[r2SCAN+U] ThV2O6 (C2/m): Vzz(Th) = -20.0 ×10²¹ V/m², quadrupole asymmetry parameter for thorium = 0.19, unsigned quadrupole coupling constant (QCC) of Th = 1506 MHz, frequency of the uppermost Th NQR line = 448 MHz, Vzz(V) = 3.14 ×10²¹ V/m², quadrupole asymmetry parameter for vanadium = 0.32
[r2SCAN+rVV10] bilayer with MoO3 on top of ZrSSe (remark: unreliable, as it has next to no gap): interface binding energy = 9.57 meV Å⁻²
[r2SCAN] Ta6VPt (Pm-3): Fermi-level density of states = 0.82 per eV per atom
[r2SCAN+rVV10] C1 Se2 Te3 Y6 (C2/m): elastic stiffness C46 = 19.2 GPa
[r2SCAN] Ge3 Hf3 Nb2 (P6_3/mcm): imaginary part of the interband dielectric function at 0.5 eV = 50, imaginary part of the interband dielectric function at 0.75 eV = 34, imaginary part of the interband dielectric function at 1 eV = 23, imaginary part of the interband dielectric function at 1.25 eV = 24, imaginary part of the interband dielectric function at 1.5 eV = 25, imaginary part of the interband dielectric function at 2 eV = 24
[r2SCAN+rVV10] film of BaF2(110) on KHoS2(10-14): W_sep = 0.702 J/m², minimum interfacial distance = 2.33 Å, potential step due to the interface dipole = -2.07 eV
[r2SCAN] SrCa3MgIn3 (R3m), R3m order with 25% unlike pairs: enthalpy of formation = -0.46 eV/atom
[r2SCAN+U] Li2 O12 Pb1 W3 (C2/c): enthalpy of formation = -2.05 eV/atom
[HSE06] Al1 F6 K1 Tl2 (Fm-3m): frequency of the lowest Γ-point optical mode (negative values denote imaginary frequencies) = -43.06 1/cm
[r2SCAN] C3 N3 Sb2 Ti8 (P-3m1): enthalpy of formation = -1.18 eV/atom
[r2SCAN] β-strontium aluminate (P6_3), temperature: 300 K: single-grain lattice thermal conductivity κl (a axis, 100 nm grain) = 1.3 W m-1 K-1, intragranular κ_lat along the b axis (grain size 100 nm) = 1.3 W m-1 K-1, lattice thermal conductivity κL of an individual 100 nm crystallite along the c axis = 1.9 W m-1 K-1
[LDA] I3 K2 Na1 (I4/mmm) (remark: without LO-TO splitting): maximum zone-center phonon frequency (no LO-TO splitting) = 150 1/cm
[HSE06] Ba3YRh2O9 (P-3m1): magnitude of the largest Rh magnetic moment within atomic spheres = 0.86 μ_B, magnitude of the largest O magnetic moment within atomic spheres = 0.23 μ_B
[r2SCAN+rVV10 with HSE06 band edges] C1 F2 Sc2 (P-3m1), C-on-F antisite (remark: further charges may be stable): 0–0 transition energy for electron capture starting from charge state +2 = 0.95 eV, relaxation energy for electron capture in charge state +2 = 0.42 eV, mean phonon energy of the q → q − 1 electron-capture transition with q = +2 = 54 meV, Huang–Rhys factor S (lower bound, electron capture, q = +2) = 7.7, classical CC-diagram barrier to nonradiative electron trapping by a defect of charge +2 = 0.17 eV, emission peak energy for radiative electron capture in charge state +2 = 0.54 eV
[r2SCAN+rVV10] film of Au(100) on ZnIn2Se4(100): minimum interfacial distance = 2.51 Å, potential step due to the interface dipole = -0.435 eV
[r2SCAN+rVV10] F7 In3 Zr1 (P1): average partial charge on indium by Bader partitioning = 0.90 e, average partial charge on zirconium by Bader partitioning = 2.86 e, average partial charge on fluorine by Bader partitioning = -0.79 e